According to r2SCAN meta-GGA, TaMo2Cu6Al3 in #65 has a unit cell volume of 318.9 Å³ and a number of atoms in the cell of 24.

According to DFT-LDA, SnSe in #194 has a unit cell volume of 106.4 Å³ and a number of atoms in the cell of 4.

According to r2SCAN meta-GGA, Hf3PO in Cmcm has a volume of the conventional unit cell (Z = 4) of 307.2 Å³.

According to PET-OMAD-S (machine-learned potential), GaAl2N2P in #8 has a cell volume V of 327.3 Å³, a number of formula units Z of 4 and a volume per atom of 13.64 Å³.

At the r2SCAN meta-GGA level, Ni6AuGe in #123 shows a cell volume V (Z = 1) of 93.44 Å³.

According to r2SCAN meta-GGA, ZrRuSb in #216 has a unit-cell volume of 251.8 Å³, a number of formula units Z of 4 and a volume per atom of 20.98 Å³.

According to r²SCAN+rVV10, Na5Nd4Ge4O16F in #82 has a unit-cell volume (60 atoms) of 815.4 Å³.

At the r2SCAN meta-GGA level, Ti3MoRh in #63 shows a volume of the conventional unit cell (20 atoms) of 310.0 Å³.

According to SOGGA, RuRh4Al5 in #123 has a cell volume of 130.5 Å³, a number of formula units Z of 1 and a volume per atom of 13.05 Å³.

According to PET-OMAD-S+D3(BJ) (machine-learned potential), Bi2Sb2S3Te3 in #8 has a unit cell volume of 533.8 Å³, a number of formula units Z of 2 and a volume per atom of 26.69 Å³.

At the PET-OMat-S (machine-learned potential) level, TaP in I41md shows a volume of the unit cell of 127.5 Å³ and a number of formula units Z of 4.

At the r2SCAN meta-GGA level, La3HgO2 in #71 shows a unit cell volume (12 atoms) of 280.2 Å³.